Simulation summary

compound	functional	work of separation [J/m²]	shortest distance across [Å]	interface dipole [eV]
BaSiO₃ (001) [P2₁2₁2₁]/HfZrO₄ (110) [P1̄] [baddeleyite (110)] interface	r2SCAN+rVV10	1.27	2.16	-1.70
P-4m2 InGaSb2(100) [zincblende (110)] on Fm-3m HgF2(110)	r2SCAN+rVV10	1.71	1.80	-0.83